Q: What does r2SCAN shifted to the HSE06 gap give for CaAgScSe3 (Cmcm, No. 63)?
A: The refractive index at 589 nm (along a) is 3.19, the refractive index at 589 nm (along b) is 3.11 and the refractive index at 589 nm (along c) is 3.15.

Task: estimate the r2SCAN+rVV10 shifted to the HSE06 gap result for Ba2CaTe3 (P-3m1, No. 164).
Answer: refractive index at 589 nm (across c) 2.57 and refractive index at 589 nm (along c) 2.59

Q: What does r2SCAN+rVV10 shifted to the HSE06 gap give for AgInGeS4 (I-4, No. 82)?
A: The refractive index at 589 nm (across c) is 2.56 and the refractive index at 589 nm (along c) is 2.50.

Task: estimate the r2SCAN shifted to the HSE06 gap result for Li2BaNpF8 (C2, No. 5).
Answer: refractive index at 589 nm (at 10° from c) 1.51, refractive index at 589 nm (nearly perpendicular to the bc plane) 1.52 and refractive index at 589 nm (along b) 1.54